{"formula": "Sr2CdO2ClBr", "sg": "I4mm", "xc": "r2SCAN+D3(BJ)", "volume of the unit cell [Å³]": 286.6, "number of formula units Z": 2}
{"formula": "CsHoZnTe3", "sg": "Cmcm", "xc": "DFT-LDA", "volume of the unit cell (Z = 4) [Å³]": 791.0}